Calculated properties

We ran DFT-r2SCAN on monoclinic Cu$_2$CeNa$_2$Se$_4$ [C2/m] and found that its electron band mass is 26.00 m0.
We ran r2SCAN+rVV10 on C8H24Cl4N2Pd [P42/mnm] and found that its electron DOS effective mass is 4.1 m0, its effective conduction band density of states (300 K) is 2e+20 cm^-3, its energy separation between the two lowest conduction bands is 0.00 eV, its hole DOS effective mass is 31 m0, its effective density of states at the valence band edge at 300 K is 4.4e+21 cm^-3 and its splitting of the top two valence bands is 0.00 eV.